Computed values

Calculations on phosphorus replacing selenium (P(Se)) in Ir₂ZnSe₄ (space group #141) (1 in 16) with GGA-PBEsol yield a substitutional energy of 0.3 eV.
With r2SCAN meta-GGA, we obtain for BaSrC₂O₆ (space group #15) (at 300 K) a Λ_median of heat-carrying phonons of 14 nm, a median group velocity of heat-carrying phonons of 2.4 km s⁻¹ and a median relaxation time τ of the heat carriers of 4.6 ps.
Calculations on barium replacing potassium (Ba(K)) in KAsF₆ (space group #166) (in the growth that favours it most) with r2SCAN with HSE06 band edges yield a formation energy (EF = Eg/2) of -0.86 eV.
With HSE06 hybrid DFT, we obtain for VTaAm₂O₆ (space group #14) a theoretical minimum direct energy gap of 0.24 eV.
With r2SCAN meta-GGA, we obtain for Al₄AgNa₂Ge₂ (space group #139) a magnetization M of 0.0 μB/atom.
Calculations on TaHfGe (space group #129) with r2SCAN meta-GGA yield a closest Ta–Ta contact distance of 2.71 Å, a Ta–Ge nearest-neighbor distance of 2.75 Å and a Hf–Ge nearest-neighbor distance of 2.78 Å.
Calculations on NbAlBa₂O₆ (space group #123) with HSE12 yield a theoretical minimum direct band gap of 2.585 eV.
With r2SCAN+rVV10, we obtain for Sr₂OIF (space group #67) an electric field gradient Vzz at F of -0.70 ×10²¹ V/m² and an EFG asymmetry parameter η at the F site of 0.42.
With r2SCAN+rVV10, we obtain for ZrW₂(110) on a zinc hexafluorostannate (011̄2) substrate (remark: this method failed a lab check: work of separation) a work per unit area to separate the interface into two free surfaces of 2.92 J m-2.
With r2SCAN+rVV10, we obtain for Fm-3m MgO(100) on P42/mnm FeGa3(101), fit 2 a work per unit area to separate the interface into two free surfaces of 0.726 J m-2, a d_min (film–substrate) of 2.02 Å and an interface dipole (ID) of -1.65 eV.
Calculations on CsAsTeO₆ (space group #149) with r2SCAN meta-GGA yield an atomic volume of 17 Å^3/atom.
Calculations on Co2B (space group I4/mcm) (-1.2% biaxial strain in the (001) plane) with PBEsol+DMFT yield a largest persistent d-electron local moment in the paramagnet of 0.415 μ_B, a largest unscreened (instantaneous) d-shell local moment of 1.476 μ_B and an effective mass enhancement of 1.719.
With r2SCAN meta-GGA, we obtain for Pd₂YLaAs₂ (space group #164) an electronic DOS at the Fermi energy of 0.18 per eV per atom.
With r2SCAN meta-GGA, we obtain for BaCe(AsO4)2 (space group P-3) a 5p orbital population per Ba atom (occupied states) of 6.0, an occupied Ba 5p band center relative to the valence band maximum of -10.40 eV, a 5d orbital population per Ce atom (occupied states) of 1.4, an occupied Ce 5d band center relative to the valence band maximum of -3.31 eV, a 4f orbital population per Ce atom (occupied states) of 0.9 and an occupied Ce 4f band center relative to the valence band maximum of -1.67 eV.
With r2SCAN meta-GGA, we obtain for SnB₂TiS₆ (space group #148) (+0.5% biaxial strain in the (0001) plane) an atomic volume of 20 Å^3/atom.
With HSE06 hybrid DFT, we obtain for NbHfCrO₆ (space group #102) a theoretical minimum direct energy gap of 3.83 eV and a theoretical E_gap with SO coupling of 3.68 eV.
With r2SCAN meta-GGA, we obtain for HfCe₂Na₃S₆ (space group #12) a (ρλ)_max (worst transport axis) of 80.4 ×10⁻¹⁶ Ω m².
Calculations on MnCu₃LiSe₄ (space group #215) with r2SCAN meta-GGA yield a magnetic moment on the copper atom of -0.16 μ_B, a magnetic moment on the manganese atom of 3.64 μ_B and a magnetic moment on the selenium atom of -0.08 μ_B.
With r2SCAN with HSE06 band edges, we obtain for Ti on V's site in V2O5 (space group Cc) (site 4a at 0.2 0.27 0.71) (remark: further charges may be stable) a N_unpaired (q = +2) of 1 and a N_unpaired (q = -1) of 0.00.
With r2SCAN meta-GGA, we obtain for YZr2Ag (space group P4mm) a reflectivity (450 nm) of 53 %, a reflectivity (550 nm) of 58 %, a reflectivity (633 nm) of 64 % and a reflectivity (650 nm) of 65 %.
Calculations on Tl2GeO3 (space group Cmc21) with r2SCAN meta-GGA yield an atomic volume of 19 Å^3/atom.
With r2SCAN+rVV10, we obtain for Cu₃Au(111) bonded to yttrium oxyfluoride (0001) an interface distance d_int of 2.71 Å.
With r2SCAN meta-GGA, we obtain for Y4Pd15In (space group P4/mmm) an electronic DOS at the Fermi energy of 0.46 per eV per atom.
With PET-OMat-S (machine-learned potential), we obtain for In₂BC₂ (space group #139) an elastic stiffness coefficient c44 of 34.75 GPa, a Poisson's ratio from the Hill-averaged bulk and shear moduli of 0.269, a longitudinal wave speed cL in a polycrystal of 4.946 km s⁻¹, a transverse sound velocity vt of the polycrystalline aggregate of 2.779 km s⁻¹ and a Debye temperature ΘD from the average sound velocity of 383.0 K.
With r2SCAN meta-GGA, we obtain for CoFe (space group #227) a 3d orbital population per Fe atom (occupied states) of 6.8, a centre of gravity of the occupied Fe 3d states with respect to the Fermi energy of -2.89 eV, a 3d orbital population per Co atom (occupied states) of 7.7 and a centre of gravity of the occupied Co 3d states with respect to the Fermi energy of -3.21 eV.
With r2SCAN+rVV10, we obtain for SnSrF₄ (space group #129) an average partial charge on strontium by Bader partitioning of 1.74 e, an average partial charge on tin by Bader partitioning of 1.55 e and an average partial charge on fluorine by Bader partitioning of -0.82 e.
With r2SCAN meta-GGA, we obtain for the Ba_Sr + Sr_Ba antisite pair in Ti₄SrBa₃O₁₂ (space group #107) (charge: 0) a swap energy ΔE_swap for two nearby atoms of -0.02 eV.
Calculations on NiCo₅ (space group #123) with GGA-PBEsol (remark: without LO-TO splitting) yield a highest Γ-point phonon frequency of 270 cm^-1.
With r2SCAN meta-GGA, we obtain for Zn₃PtNi₂Zr₃ (space group #189) an electric field gradient Vzz at Zr of -1.99 ×10²¹ V/m², an EFG asymmetry parameter η at the Zr site of 0.70, an unsigned quadrupole coupling constant (QCC) of Zr of 8.46 MHz, a max. NQR freq. (Zr) of 2.35 MHz, an electric field gradient Vzz at Ni of 6.64 ×10²¹ V/m² and an EFG asymmetry parameter η at the Ni site of 0.00.
With r2SCAN with HSE06 band edges, we obtain for fluorine replacing sulfur (F(S)) in Ag₄P₂S₇ (space group #15) (site 8f at 0.0 0.37 0.6) a ZPL position for electron capture by a center of charge 0 of 1.55 eV, a structural relaxation energy after a defect of charge 0 captures an electron of 0.90 eV, an average vibrational quantum for electron capture by a centre of charge 0 of 25 meV, a classical barrier for electron capture by multiphonon emission at a center of charge 0 of 0.12 eV, a PL band maximum ħω_max for radiative capture of a CBM electron in charge state 0 of 0.65 eV and a 300 K emission peak width (FWHM) for capture of a CBM electron by the 0 charge state of 0.53 eV.
With r2SCAN+rVV10, we obtain for Bi(0001) on HfO2(100) (polar orthorhombic hafnia structure) an interface distance d_int of 2.42 Å.
Calculations on the zinc telluride (110)/iron interface with r2SCAN with HSE06 band edges (remark: this method failed a lab check: a barrier's change between two contacts on one III–V crystal; this method failed a lab check: a barrier's change between two nitrides or other such compounds on Si or Ge) yield an Ec − EF at the interface of 0.81 eV and an EF − Ev at the interface of 1.15 eV.